1. ScZnGe<sub>2</sub> in No. 139: r²SCAN absorption of a small sphere in water (400 to 700 nm) 11 μm²/μm³, absorption of a small sphere in water (700 to 1350 nm) 4.8 μm²/μm³